First-principles data

Compound; Space group; Theory; Remark; Result
Ge6Si3C; R3m; r²SCAN; -; "conventional cell volume (hexagonal axes) 594.4 Å³; number of formula units Z 3"
Ca-Cd-In compound CaCdIn10; P6/mmm; GGA-PBE; -; "conventional cell volume 360.8 Å³; number of atoms in the cell 12"
vanadium manganese nickel antimonide VMnNi2Sb2; P2_1/m; r2SCAN+rVV10; -; conventional cell volume (Z = 2) 193.6 Å³
Zn5HgS4Se2; Cm; PET-OMAD-S (machine-learned potential); -; "conventional cell volume 507.3 Å³; number of atoms in the cell 24"
tantalum titanium silicide TaTiSi4; P2/c; PET-OMat-S (machine-learned potential); -; conventional cell volume (12 atoms) 173.3 Å³
CsICl2; R-3m; MACE-MPA-0 (machine-learned potential); -; "conventional cell volume (hexagonal axes) 469.1 Å³; number of formula units Z 3"
cesium copper manganese fluoride CsCuMnF5; Imma; r2SCAN+U; -; "conventional cell volume 524.5 Å³; number of atoms in the cell 32"
cesium platinum phosphide Cs2PtP2; C2/m; r²SCAN; -; "conventional cell volume 352.7 Å³; number of formula units Z 2"
cadmium zinc selenide CdZn3Se4; P-43m; PET-OMat-S (machine-learned potential); -; "conventional cell volume (8 atoms) 200.9 Å³; volume per atom 25.11 Å³"
barium palladium copper phosphide Ba2PdCuP2; P-6m2; HSE; -; "conventional cell volume 143.7 Å³; number of atoms in the cell 6"
Ag2Se; Cmcm; r²SCAN; -; "conventional cell volume 230.9 Å³; number of formula units Z 4"
LiZrCoPb; P4222; GGA-PBEsol; -; "conventional cell volume 261.0 Å³; number of atoms in the cell 16"
MgZnO2; P3m1; rigid-ion Morse (force field); -; "conventional cell volume 47.37 Å³; number of formula units Z 1"
Pb3ZrHfSnO9; Pm; GGA-PBEsol; -; "conventional cell volume 211.7 Å³; number of atoms in the cell 15; volume per atom 14.12 Å³"
thallium actinium iodide TlAc2I2; P-3m1; vdW-DF-cx; -; "conventional cell volume 208.9 Å³; number of atoms in the cell 5"
alpha-Ti; P63/mmc; GGA-PBEsol; -; "conventional cell volume 33.39 Å³; number of atoms in the cell 2"
Ca-Au-Ga-Al compound CaAuGaAl2; I4mm; vdW-DF; -; "conventional cell volume 210.9 Å³; number of formula units Z 2"
Ag3TeO3F3; R3; GGA-PBEsol; -; conventional cell volume (hexagonal axes, 30 atoms) 425.9 Å³
calcium hafnium nitride Ca4Hf5N8; P-3m1; r2SCAN+rVV10; -; conventional cell volume (Z = 1) 231.5 Å³
Mg-In-Ga compound MgIn3Ga3; R-3; r²SCAN; -; "conventional cell volume (hexagonal axes) 910.6 Å³; number of formula units Z 6"
Sr-Mg-Al compound SrMgAl4; F-43m; HSE; -; "conventional cell volume 512.8 Å³; number of formula units Z 4"
vanadium aluminum carbide V12Al3C8; P6_3/mcm; r²SCAN; -; conventional cell volume (Z = 2) 495.9 Å³
cesium indium telluride CsInTe; P3m1; MS2; -; conventional cell volume (Z = 1) 131.8 Å³
Sr-La-Ir compound SrLa3Ir8; R3m; r²SCAN; -; conventional cell volume (hexagonal axes, 36 atoms) 685.4 Å³
V-Cu compound VCu5; Cmmm; HISS; "not the ground state; doubtful: the cell isn't fully relaxed"; "conventional cell volume 154.9 Å³; number of formula units Z 2"
C2H6Cl2SO; P2_1; PET-MAD-S 1.6+D3(BJ) (machine-learned potential); -; conventional cell volume (24 atoms) 313.9 Å³
Er2AlSi2; Immm; r²SCAN; -; "conventional cell volume 196.4 Å³; number of formula units Z 2"
AlIn3Br12; C2; rev-vdW-DF2; -; "conventional cell volume 972.0 Å³; number of formula units Z 2; volume per atom 30.37 Å³"
francium sodium indium chloride Fr2NaInCl6; Fm-3m; r2SCAN+rVV10; -; conventional cell volume (Z = 4) 1170 Å³
lanthanum zirconium nitride LaZr3N5; Cmcm; r²SCAN; -; conventional cell volume (Z = 4) 486.4 Å³
tin phosphide Sn2P; I4_1/amd; GGA-PBEsol; -; conventional cell volume (Z = 4) 273.2 Å³
SrCa2Au; P4mm; PET-MAD-S 1.6 (machine-learned potential); -; conventional cell volume (Z = 1) 139.7 Å³